Computed values

[r2SCAN + SOC] C4H8ClLiO2 (space group No. 19): valence spin splitting = 1 meV, conduction spin splitting = 0.00 meV
[HSE06] C13H9ClN2O4 (space group No. 2): theoretical least direct gap = 3.24 eV, theoretical band gap with spin-orbit coupling = 3.21 eV
[PBEsol+DMFT] Sm3CoSn (space group Pm-3m), on the lattice of La3CoSn: largest lasting moment of a d shell in the paramagnet = 0.035 μB, largest instantaneous moment of a d shell = 1.368 μB, mass enhancement of the quasiparticles = 1.033
[PBEsol] B2HfO6Pb (space group No. 148): mean electron mass = 0.68 m_e
[HSE06] ordered Mg0.5Cd0.5S (space group No. 156): theoretical least direct gap = 2.91 eV
[HSE06] BaCaLaNbO6 (space group No. 8) (remark: doubtful: it includes the strain energy of another functional's geometry): energy of mixing from Ba2LaNbO6 and Ca2LaNbO6 in the C2/m structure = 15.48 meV/atom
[r2SCAN with HSE06 band edges] Al4O15Sr6Y2 (space group No. 5), N_O, 2a (0, 0.5, 0): unpaired electrons (charge +1) = 2, unpaired electrons (charge 0) = 1, unpaired electrons (charge -1) = 0.00
[r2SCAN] MgO5Se2 (space group No. 60), temperature: 300 K: frequency below which heat is carried (50%) = 52 cm-1, frequency below which heat is carried (90%) = 194 cm-1